Sc3Ir2Ga3 [P-62m] / r²SCAN / energy above hull (E_hull): 156 meV atom⁻¹ / cohesive energy: 5.12 eV per atom / density of states at the Fermi energy: 0.47 per eV per atom / band-structure Sommerfeld coefficient γ_band: 8.88 mJ/(mol K²) / theoretical density: 8.48 g/cm^3 / formation energy per atom including spin-orbit coupling: -0.753 eV per atom
PdPtZn3 [Cmcm] / r²SCAN / energy above hull (E_hull): 42 meV atom⁻¹ / cohesive energy: 3.34 eV per atom / density of states at the Fermi energy: 0.30 per eV per atom / band-structure Sommerfeld coefficient γ_band: 3.50 mJ/(mol K²) / theoretical density: 11.8 g/cm^3 / formation energy per atom including spin-orbit coupling: -0.488 eV per atom
IrPdPtAgO6 [R3] / PBEsol+DMFT / γ: 19.85 mJ/(mol K²)
Co79Ta11Fe10 amorphous alloy (at.%) / r²SCAN (remark: a learned potential made the glass; some cells are partly ordered) / S_vib at T = 300 K: 3.74 k_B per atom / zero point energy EZP: 34.8 meV atom⁻¹
La6P3Se2S [C2/m] / r²SCAN+rVV10 / energy above hull (E_hull): 3 meV atom⁻¹ / cohesive energy: 5.86 eV per atom / density of states at the Fermi energy: 0.40 per eV per atom / band-structure Sommerfeld coefficient γ_band: 11.2 mJ/(mol K²) / theoretical density: 5.63 g/cm^3
AuRhTe2 [R-3m] / r²SCAN+rVV10 / energy above hull (E_hull): 136 meV atom⁻¹ / cohesive energy: 3.88 eV per atom / density of states at the Fermi energy: 0.15 per eV per atom / band-structure Sommerfeld coefficient γ_band: 1.44 mJ/(mol K²) / theoretical density: 8.69 g/cm^3 / formation energy per atom including spin-orbit coupling: -0.202 eV per atom
SrCuO2, slab cut parallel to the (100) plane, around 9 angstroms thick, outermost copper swapped out for zinc / PBEsol+DMFT / γ: 1.716 mJ/(mol K²)
BaAl3 [P63/mmc] / r²SCAN / energy above hull (E_hull): 87 meV atom⁻¹ / cohesive energy: 3.40 eV per atom / density of states at the Fermi energy: 0.79 per eV per atom / band-structure Sommerfeld coefficient γ_band: 7.44 mJ/(mol K²) / theoretical density: 3.30 g/cm^3
B2 RuAl [Pm-3m] / PBEsol+DMFT / γ: 4.586 mJ/(mol K²)
TiNbVSn [Pmmm], double counting: fixed, bands: pbesol, kelvin: 600 / PBEsol+DMFT at 600 K with a fixed double counting / magnetic-ion character at the poorer band edge in DMFT, set to 0 if gapless or if a wide band determines the gap: 0.00 % / electronic heat capacity coefficient by DMFT: 30.4 mJ/(mol K²)
RhPtZn [Pm] / r²SCAN / energy above hull (E_hull): 83 meV atom⁻¹ / cohesive energy: 4.54 eV per atom / density of states at the Fermi energy: 0.68 per eV per atom / band-structure Sommerfeld coefficient γ_band: 4.77 mJ/(mol K²) / theoretical density: 14.3 g/cm^3 / formation energy per atom including spin-orbit coupling: -0.329 eV per atom
TiCuAg3Al [Amm2] / PBEsol+DMFT / γ: 6.936 mJ/(mol K²)
Sr2BN2Br [R-3m] / r²SCAN / Cv (T = 50 K): 41.4 J/(mol K) / Cv (T = 100 K): 74.4 J/(mol K) / Cv (T = 200 K): 104.4 J/(mol K) / Cv (T = 298 K): 118.2 J/(mol K) / Cv (T = 600 K): 135.6 J/(mol K) / Cv (T = 1000 K): 143.4 J/(mol K)
a-In2O3–SnO2–Al2O3 (32.6 mol% In2O3, 48.5 mol% SnO2, 18.9 mol% Al2O3) / r²SCAN+rVV10 (remark: a learned potential made the glass) / S_vib at T = 300 K: 2.32 k_B per atom / zero point energy EZP: 70.4 meV atom⁻¹
TiCo6Si6 [P6/mmm] / r²SCAN / energy above hull (E_hull): 102 meV atom⁻¹ / cohesive energy: 5.14 eV per atom / density of states at the Fermi energy: 0.31 per eV per atom / band-structure Sommerfeld coefficient γ_band: 9.6 mJ/(mol K²) / theoretical density: 6.36 g/cm^3
rhombohedral SmOF / r²SCAN / Cv (T = 50 K): 10.2 J/(mol K) / Cv (T = 100 K): 29.1 J/(mol K) / Cv (T = 200 K): 53.1 J/(mol K) / Cv (T = 298 K): 63.0 J/(mol K) / Cv (T = 600 K): 71.4 J/(mol K) / Cv (T = 1000 K): 73.5 J/(mol K)
Zr4Ru [I4/m] / r²SCAN / energy above hull (E_hull): 22 meV atom⁻¹ / cohesive energy: 6.08 eV per atom / density of states at the Fermi energy: 1.11 per eV per atom / band-structure Sommerfeld coefficient γ_band: 13.10 mJ/(mol K²) / theoretical density: 7.47 g/cm^3
NiCoSe4 [P2/m] / r²SCAN+rVV10 / energy above hull (E_hull): 10 meV atom⁻¹ / cohesive energy: 3.80 eV per atom / density of states at the Fermi energy: 0.33 per eV per atom / band-structure Sommerfeld coefficient γ_band: 4.62 mJ/(mol K²) / theoretical density: 6.72 g/cm^3
MoCo5Pt6 [Immm], at 6 GPa / PBEsol+DMFT / γ: 135.2 mJ/(mol K²)
Y4IrPd2 [R-3m] / r²SCAN / energy above hull (E_hull): 77 meV atom⁻¹ / cohesive energy: 5.32 eV per atom / density of states at the Fermi energy: 0.40 per eV per atom / band-structure Sommerfeld coefficient γ_band: 6.58 mJ/(mol K²) / theoretical density: 7.64 g/cm^3 / formation energy per atom including spin-orbit coupling: -0.770 eV per atom
Sc2FePdC [P4/mmm] / r²SCAN / energy above hull (E_hull): 50 meV atom⁻¹ / cohesive energy: 5.44 eV per atom / density of states at the Fermi energy: 0.67 per eV per atom / band-structure Sommerfeld coefficient γ_band: 7.85 mJ/(mol K²) / theoretical density: 5.78 g/cm^3
Co2InGe [Fm-3m] / PBEsol+DMFT / γ: 34.420 mJ/(mol K²)
Zr4RuSi4 [C2/m] / PBEsol+DMFT / γ: 9.792 mJ/(mol K²)
BaCdS2 [Pnma] / r²SCAN, harmonic / band-edge frequency ratio f_upper/f_lower of the first phononic bandgap calculated with r2SCAN (1 if no gap exists): 1 / E_ZPE (r2SCAN): 27.2 meV atom⁻¹ / phonon entropy at 298 K calculated with r2SCAN: 154.8 J/(mol K)